ordered SnTe0.2Se0.8 (I4) by r2SCAN+rVV10 shifted to the HSE06 gap => refractive index extrapolated to infinite wavelength 5.80, high-frequency dielectric constant 33.7, RI at 589 nm 5.04, double refraction at long wavelengths 0.638, Δn at 589 nm 1.005, threshold energy for direct absorption of 1 per micrometer 0.57 eV
AgH2As3O9 (P-1) by r2SCAN shifted to the HSE06 gap => refractive index extrapolated to infinite wavelength 1.79, high-frequency dielectric constant 3.20, RI at 589 nm 1.82, double refraction at long wavelengths 0.041, Δn at 589 nm 0.054, Abbe's number 28
SnIn2MgBr6 (R3) by r2SCAN+rVV10 shifted to the HSE06 gap => refractive index extrapolated to infinite wavelength 2.19, high-frequency dielectric constant 4.82, RI at 589 nm 2.32, double refraction at long wavelengths 0.062, Δn at 589 nm 0.070, Abbe's number 12
V2ZnCaO6 (P-1) by r2SCAN+U shifted to the HSE06 gap => refractive index extrapolated to infinite wavelength 2.04, high-frequency dielectric constant 4.16, RI at 589 nm 2.18, double refraction at long wavelengths 0.092, Δn at 589 nm 0.181, threshold energy for direct absorption of 1 per micrometer 2.53 eV